First-principles data

## BaPdPtBi2 (space group P21/m)
r2SCAN+rVV10 results
conventional cell volume (Z = 2): 260.1 Å³

## NbRuPd2 (space group Pmma)
r2SCAN results
conventional cell volume (Z = 2): 121.1 Å³